DFT results

- YAg2Sr [Fm-3m]: r2SCAN cell volume 418.1 Å³, number of atoms in the cell 16
- InVO4 [I41/a]: MS1 cell volume 267.4 Å³, number of atoms in the cell 24
- tin sesquioxide [R-3]: vdW-DF-cx conventional cell volume (hexagonal axes, Z = 6) 508.8 Å³
- RuPbAg2Cl8 [P-1]: r2SCAN+rVV10 unit-cell volume (12 atoms) 284.5 Å³
- WMoTiC3 [P-6]: HSE06 unit cell volume (Z = 1) 61.82 Å³, volume per atom 10.30 Å³
- Sn2Pb2MgSe5 [R3m]: r2SCAN+rVV10+SOC conventional cell volume (hexagonal axes) 791.2 Å³, number of formula units Z 3
- Co2CaGe2 [I4/mmm]: PBEsol cell volume V (10 atoms) 156.3 Å³
- Eu2Ba2SbAsO [I4mm]: r2SCAN+rVV10 cell volume V (Z = 2) 418.0 Å³
- PdMoHf2 [Cmmm]: SevenNet-l3i5 (machine-learned potential) volume of the conventional unit cell (Z = 2) 146.9 Å³
- Cd2SeTe [P3m1]: PBEsol volume of the conventional unit cell 124.3 Å³, number of formula units Z 1, volume per atom 31.08 Å³
- Ta9Os7Cu2Li14O48 [R3]: r2SCAN+U volume of the unit cell (hexagonal axes, Z = 3) 2491 Å³, volume per atom 10.38 Å³
- Zr3AlN4 [Pm-3m]: r2SCAN cell volume V (Z = 1) 92.32 Å³